Calculated properties

orthorhombic LiO₅TeV (#19)
functional: r2SCAN
vibrational free energy F_vib at T = 50 K: 71 meV atom⁻¹
vibrational free energy F_vib at T = 100 K: 69 meV atom⁻¹
vibrational free energy F_vib at T = 200 K: 59 meV atom⁻¹
vibrational free energy F_vib at T = 298 K: 43 meV atom⁻¹
vibrational free energy F_vib at T = 600 K: -44 meV atom⁻¹
vibrational free energy F_vib at T = 1000 K: -213 meV atom⁻¹

trigonal MnPS₃ (#162)
functional: r2SCAN+rVV10
vibrational free energy F_vib at T = 50 K: 48 meV atom⁻¹
vibrational free energy F_vib at T = 100 K: 45 meV atom⁻¹
vibrational free energy F_vib at T = 200 K: 31 meV atom⁻¹
vibrational free energy F_vib at T = 298 K: 8 meV atom⁻¹
vibrational free energy F_vib at T = 600 K: -102 meV atom⁻¹
vibrational free energy F_vib at T = 1000 K: -305 meV atom⁻¹